PBEsol run on Rb₃O₄F(100) (I4/mmm, #139), 10.1-Å-thick slab finished: density of states N(E) averaged over approximately E_F ± 0.2 eV = 1.520 states/eV per atom
TASK run on Fe₂Co₂Al(0001) (R3̄m, #166), 12.4-Å-thick slab finished: density of states N(E) averaged over approximately E_F ± 0.2 eV = 0.551 states/eV per atom, spin polarisation near the Fermi level = -42.92 %, maximum atom-resolved spin moment = 3.140 Bohr magnetons